Computed values

Crystal  Space group  Method  Net magnetic moment [μB per atom]
aurostibite (AuSb₂)  -  r²SCAN  0.00
Ti₄RuCoCu₂  #99  r²SCAN  0.16
Hf₅Zr₅Sb₆  #38  r²SCAN  0.15
CsMn₂V₂O₇Cl  #28  r2SCAN+U  0.00